First-principles data

SevenNet-l3i5 (machine-learned potential) predicts that α-cadmium sulphate (space group #31) has a unit cell volume (Z = 2) of 157.5 Å³ and a volume per atom of 13.12 Å³.